{"compound": "Ta3CrAl2C2", "space_group": "P3m1, trigonal", "method": "r²SCAN", "Cr spin moment magnitude (with SOC) [Bohr magnetons]": 2.01, "total ms (with SOC) [μB per formula unit]": 2.26}
{"compound": "delafossite CuGaO2", "space_group": "R-3m", "system": "electrons", "method": "r2SCAN with spin–orbit coupling", "Seebeck coefficient (1e+18 cm⁻³ doping, 300 K) [μV/K]": -405, "Seebeck coefficient (1e+19 cm⁻³ doping, 300 K) [μV/K]": -214, "Seebeck coefficient (1e+20 cm⁻³ doping, 300 K) [μV/K]": -69}
{"compound": "NaSeH", "space_group": "R3m, rhombohedral", "method": "r²SCAN", "bulk modulus B [GPa]": 20}
{"compound": "Sr2PrSbO6", "space_group": "P2_1/c, monoclinic", "method": "r²SCAN", "electron Fröhlich coupling constant": 2.49, "polaron binding energy for electrons [meV]": 149, "polaron-renormalized electron effective mass [mₑ]": 0.96, "mean energy of the longitudinal polar phonons [meV]": 58}
{"compound": "Li2CoSn3O8", "space_group": "R-3m, rhombohedral", "method": "r²SCAN", "remark": "the magnetic order is undecided", "magnetization M [μB per atom]": 0.2}
{"compound": "ZrMoN2", "space_group": "Pnma, orthorhombic", "method": "r²SCAN", "magnitude of e²qQ/h at the Mo site [MHz]": 0.988, "highest nuclear quadrupole resonance frequency of molybdenum [MHz]": 0.261}
{"compound": "CuAu-I-type GaSb0.5As0.5", "system": "electron transport", "method": "HSE06 with spin–orbit coupling", "largest ratio of power factor to scattering time at 300 K [×10¹⁰ W/(m K² s)]": 3.5, "largest ratio of power factor to scattering time at 600 K [×10¹⁰ W/(m K² s)]": 12, "largest ratio of power factor to scattering time at 900 K [×10¹⁰ W/(m K² s)]": 28}
{"compound": "Ra3OsO7", "space_group": "P4/mbm", "method": "r²SCAN", "enthalpy of formation [eV per atom]": -2.1}